Calculated properties

1. trigonal CsNaNbF6 (No. 163): DFT-r2SCAN field gradient Vzz (Cs) -5.52 ×10²¹ V/m², field gradient's asymmetry (Cs) 0.00, quadrupole coupling size (Cs) 0.458 MHz, highest NQR line (Cs) 0.098 MHz, field gradient Vzz (Na) 0.77 ×10²¹ V/m², field gradient's asymmetry (Na) 0.00
2. trigonal MgScTa (No. 156): optPBE-vdW formation energy 0.15 eV/atom
3. cubic NaCuS (No. 198): DFT-PBEsol volume 18.4 Å³/atom
4. triclinic C16H8Cl2Cu2N4O2 (No. 2): r²SCAN+rVV10 electrons per atom (filled shells, Cu 3d) 9.7, band centre from the valence band top (filled shells, Cu 3d) -1.00 eV, electrons per atom (filled shells, C 2p) 2.4, band centre from the valence band top (filled shells, C 2p) -6.39 eV, electrons per atom (filled shells, O 2p) 4.6, band centre from the valence band top (filled shells, O 2p) -4.71 eV
5. rhombohedral Ag2YInI6 (No. 146): DFT-PBEsol elastic constant C33 34.66 GPa, elastic constant C44 7.00 GPa, highest zone-centre vibration of the computed cell 152.3 cm⁻¹, Poisson's ratio (Hill average) 0.390, longitudinal speed of sound in a polycrystal 2.451 km/s, transverse speed of sound in a polycrystal 1.040 km/s
6. C9H6IN (P21/c): r²SCAN+rVV10 energy above hull 277 meV/atom, cohesive energy 5.21 eV/atom, density 2.17 g/cm³, formation energy with spin-orbit coupling 0.064 eV/atom
7. monoclinic ZnSnSbAs (No. 9), carbon substituting for arsenic: DD-RSH-CAM transition level above valence band (0/-1) 0.01 eV, transition level below conduction band (0/-1) 0.57 eV
8. SmAuSn (P63mc): DFT-HSE06 (remark: 4f levels left out) computed band gap 0.00 eV
9. tetragonal HfGeSe (No. 129): r²SCAN+rVV10 mean surface energy of the equilibrium shape 0.89 J/m², share of the equilibrium shape on its main form of face 52 %, flatness of the equilibrium shape 2.48, elongation of the equilibrium shape 1, sphericity of the equilibrium shape 0.80, formation energy of a 5 nm particle -0.931 eV per atom
10. pyrochlore Lu2V2O7 (Fd-3m), at 6 GPa: PBEsol+DMFT computed band gap 0.66 eV
11. trigonal AcBiTiO6 (No. 163): DFT-r2SCAN electrons per atom (filled shells, Ac 5f) 0.4, band centre from the valence band top (filled shells, Ac 5f) -1.59 eV, electrons per atom (filled shells, Ti 3d) 1.9, band centre from the valence band top (filled shells, Ti 3d) -2.51 eV, electrons per atom (filled shells, O 2p) 4.9, band centre from the valence band top (filled shells, O 2p) -1.62 eV
12. MnFe6Ge (P-6m2), Zn substituting for Fe (site 2 of 2), 1 in 18: MS-B86bl (remark: doubtful: it includes the strain energy of another functional's geometry) substitution energy 4.36 eV